Calculated properties

hybrid DFT (HSE06) run on zircon (ZrSiO4), F substitutional on O paired with a N substitutional on O (FO–NO) (remark: F_O–N_O(+5) may not be converged; the host may rearrange around F_O–N_O(+5); shallow levels aren't counted) finished: highest stable charge = 5 e
hybrid DFT (HSE06) run on ordered Ga0.75Al0.25As0.5Sb0.5 [#160], -2% axial strain in the [1-100] direction finished: computed band gap = 0.2 eV
r²SCAN+rVV10 run on Ba4GeSiS8 [Pmc21] finished: gap slope with pressure = -3.2 meV/GPa, computed gap slope with log volume = 0.12 eV, computed least direct gap slope with log volume = 0.17 eV, hydrostatic bulk modulus = 38.8 GPa
DFT (r2SCAN) run on PtAgAu4 [Cmc21] finished: electrons per atom (filled shells, Pt 5d) = 9.2, band centre from the Fermi level (filled shells, Pt 5d) = -2.46 eV, electrons per atom (filled shells, Ag 4d) = 9.9, band centre from the Fermi level (filled shells, Ag 4d) = -4.52 eV, electrons per atom (filled shells, Au 5d) = 9.8, band centre from the Fermi level (filled shells, Au 5d) = -4.26 eV
r²SCAN with HSE06 band edges run on BiZnO3 [R3], Cl on O's site, site 9b at 0.01 0.31 0.88, in equilibrium with the phases into which the crystal would decompose (remark: further charges may be stable) finished: formation energy with Fermi level at valence band top (charge +1) = 1.60 eV, formation energy with Fermi level at valence band top (charge -1) = 3.53 eV
hybrid DFT (HSE06) run on MnO6SnSr2 [#87], under biaxial strain of +1.2% in the (001) plane finished: volume = 12 Å³/atom
DFT (r2SCAN) run on EuGa(001) slab [#12], outermost layer Eu, subsurface Eu and 2 Ga finished: surface energy = 0.7 J/m2
BEEF-vdW run on BIn3P4 [#166], pressurized to 6 GPa (remark: doubtful: the k-mesh, or the interpolation on it, may be too coarse) finished: density of states within about 0.2 eV of the Fermi level = 0.405 states/eV per atom